Calculated properties

[PET-MAD-S 1.6 (machine-learned potential)] trigonal SrAu₂AgZn₂ in P-3m1, no. 164, (10-10) surface plane, film thickness 11.6 Å: specific surface energy = 1.04 J/m^2
[r2SCAN] tetragonal LaZrCu₂ in P4/mmm, no. 123: N_5d(EF) of La in states/(eV·La atom) = 1.19, N_4f(EF) of La in states/(eV·La atom) = 0.12, N_4d(EF) of Zr in states/(eV·Zr atom) = 1.23, N_3d(EF) of Cu in states/(eV·Cu atom) = 0.16
[r2SCAN] cubic Ti₃Zn₂O in P4₁32, no. 213: magnetization M = 0.26 Bohr magnetons per atom
[r2SCAN] monoclinic Pd₄Pt₃ in C2/m, no. 12: C11 = 320 GPa, C12 = 133 GPa, C13 = 193 GPa, C22 = 375 GPa, C23 = 116 GPa, C33 = 331 GPa
[r2SCAN] trigonal MoFe₃Au₃ZnSn in P3m1, no. 156: mass density = 12.31 g/cc, energy above the convex hull of competing phases = 222 meV/atom, cohesive energy (E_coh) = 3.71 eV atom⁻¹, density of states at the Fermi energy = 0.36 per eV per atom
[HSE06] MgCd3Te4 in P3m1, +1% uniaxial strain along [1-100] (remark: without LO-TO splitting): highest phonon wavenumber at q = 0 (without LO–TO splitting) = 257 cm⁻¹
[r2SCAN with hybrid band edges] a-In₀.₇La₀.₃O₁.₅–4H-SiC interface (remark: a learned potential made the glass; this method failed a lab check: barrier for electrons): conduction band offset (barrier for electrons) = -1.782 eV
[r2SCAN] orthorhombic YAgAl₂ in Cmcm, no. 63: unscreened plasma frequency = 3.72 eV, root-mean-square Fermi velocity = 5.15 ×10⁵ m/s, resistivity–mean free path product (ρλ) = 20.4 ×10⁻¹⁶ Ω m², smallest principal plasma frequency = 3.43 eV, highest plasma frequency ωp in any direction = 4.00 eV, product of bulk resistivity and mean free path (ρ0λ) along the optimal axis = 16.4 ×10⁻¹⁶ Ω m²
[HSE06] rhombohedral KNa₂RuCl₆ in R3, no. 146: maximum absolute site-projected moment within Ru spheres = 0.77 μB
[HSE06 with spin–orbit coupling] Ba2Ge5N8 in Pmn21, holes: Seebeck coefficient α for a doping density of 1e+18/cm³ at 900 K = 762 μV K⁻¹, Seebeck coefficient α for a doping density of 1e+19/cm³ at 900 K = 563 μV K⁻¹, Seebeck coefficient α for a doping density of 1e+20/cm³ at 900 K = 365 μV K⁻¹, Seebeck coefficient α for a doping density of 1e+21/cm³ at 900 K = 164 μV K⁻¹
[PBEsol+DMFT] monoclinic AgCuS₂ in P2₁/c, no. 14: calculated Eg = 0.00 eV
[r2SCAN] rhombohedral YBiO₃ in R-3, no. 148: hole eff. mass (ab plane) = 2.1 mₑ, hole effective mass along c = 7.3 mₑ
[r2SCAN+rVV10] monoclinic C₁₈H₈Cl₂CuI₂N₂O₂ in P2₁/c, no. 14: C 2p PDOS per atom integrated over occupied states = 2.5, centre of gravity of the occupied C 2p states with respect to the top of the valence band = -5.70 eV, O 2p PDOS per atom integrated over occupied states = 4.7, centre of gravity of the occupied O 2p states with respect to the top of the valence band = -4.18 eV, I 5p PDOS per atom integrated over occupied states = 4.9, centre of gravity of the occupied I 5p states with respect to the top of the valence band = -2.27 eV
[r2SCAN+rVV10 with HSE06 band edges] monoclinic Tl₃Cu₃Ta₂S₈ in C2, no. 5, V_S center, Wyckoff site 4c, atomic coordinates 0.17, 1.0, 0.93 (remark: further charges may be stable): PL FWHM (300 K, electron capture, initial charge +1) = 0.47 eV
[r2SCAN] ScBe13 in Fm-3c: ε2^inter(3 eV) = 13, ε2^inter(5 eV) = 9.5
[r2SCAN] cubic TiCo₂Be in Fm-3m, no. 225: modulus of rigidity = 127 GPa, Young's modulus E = 317 GPa